r²SCAN+rVV10 run on LiBr (lithium bromide) (No. 216) finished: formation energy = -1.72 eV per atom [experiment: LiBr (Fm-3m): formation enthalpy = -83.7 kcal/mol (single crystal, 298 K)]
r²SCAN+U run on bixbyite-type chromium sesquioxide finished: calculated band gap = 1.75 eV [experiment: Cr2O3 (eskolaite, R-3c): band gap = 3.5 eV]
optB88-vdW run on ordered In0.75Ga0.25Te0.25Se0.25S0.5 (No. 6) finished: hole mass (harmonic mean over directions) = 0.630 m_e, energy of mixing from In3GaTeS3 and In3GaTeSe3 in the Pm structure = -3.922 meV/atom
r2SCAN run on double perovskite Sr2ZnMoO6 (No. 87) finished: mean Bader charge (Sr) = 1.65 e, mean Bader charge (Zn) = 1.40 e, mean Bader charge (Mo) = 2.85 e, mean Bader charge (O) = -1.26 e
HSE06+D3(BJ) run on Bi1 Se4 Te1 (No. 10) finished: density of states within about 0.2 eV of the Fermi level = 0.447 states/eV per atom
r2SCAN run on CuAu-I ordered InGaAs2 (P-4m2), Be on Ga's site next to Si on Ga's site, an ordered alloy (remark: Be_Ga–Si_Ga(0) can rearrange into a lower defect) finished: lowest energy found relative to the nearest pair (charge 0, 5.87 Å apart) = 0.05 eV, lowest energy found relative to the nearest pair (charge 0, 5.92 Å apart) = 0.05 eV
r2SCAN run on Co1 Fe1 Mn1 Sb1 (No. 216) finished: plasma frequency = 4.01 eV, rms Fermi velocity = 4.11 ×10⁵ m/s, resistivity times mean free path = 13.7 ×10⁻¹⁶ Ω m², spin polarisation of current = 93 %
r²SCAN+SOC run on Ge1 Ni1 Pt2 (No. 69) (remark: The undoped crystal's own electrons and holes change the coefficient by 10 μV/K or more up to 10²¹ per cm³ at 300 K, up to 10²¹ at 600 K and up to 10²¹ at 900 K, and the second set's often at heavier doping and lower temperature too. Those values, of which some even have their sign reversed, hang on the overlap, and on giving electrons and holes the same relaxation time. HSE06 gives these bands no gap) finished: undoped Seebeck coefficient (300 K) = 24 μV/K, undoped Seebeck coefficient (600 K) = 19 μV/K, undoped Seebeck coefficient (900 K) = -9 μV/K